DFT results

| Formula | Space group | System | Method | Result |
|---|---|---|---|---|
| cubic ZrIrCuAl | F-43m, #216 | - | DFT (r2SCAN) | frequency of the lowest Γ-point optical mode (negative values denote imaginary frequencies) 90.92 1/cm |
| monoclinic Ca2ZnOsO6 | P21/c, #14 | - | DFT (r2SCAN) | average Bader volume per Ca atom 11.3 Å³; average Bader volume per Zn atom 8.5 Å³; average Bader volume per Os atom 9.9 Å³; average Bader volume per O atom 12.4 Å³ |
| MgCd3S4 | P-43m | Cd on S's site | hybrid DFT (HSE06) | trap level E_t − E_v (2+/+) 2.04 eV; trap depth E_c − E_t (2+/+) 0.66 eV; trap level E_t − E_v (+/0) 2.07 eV; trap depth E_c − E_t (+/0) 0.63 eV |
| orthorhombic RhAl6 | Cmcm, #63 | - | DFT (r2SCAN) | Fermi-level DOS projected onto Rh 4d orbitals (per eV per Rh atom) 0.36; Fermi-level DOS projected onto Al 3p orbitals (per eV per Al atom) 0.20 |
| monoclinic NaZn(CO3)(OH) | Pc, #7 | - | DFT (r2SCAN) | constant-volume specific heat (Cv, 298 K) 0.757 J/g·K |
| monoclinic Ni2Zn2Ga | C2/m, #12 | - | DFT (r2SCAN) | average Bader volume per Ni atom 12.4 Å³; average Bader volume per Zn atom 11.8 Å³; average Bader volume per Ga atom 12.5 Å³ |
| tetragonal ZrNbIr6 | P4/mmm, #123 | - | DFT (r2SCAN) | first-neighbor distance r(Ir–Ir) 2.74 Å; nearest-neighbour bond length d(Nb–Ir) 2.74 Å; nearest-neighbour bond length d(Zr–Ir) 2.78 Å |
| potassium in contact with 4H-SiC (000-1) | - | - | DFT (r2SCAN) | energy per unit interface area 2.16 J m⁻² |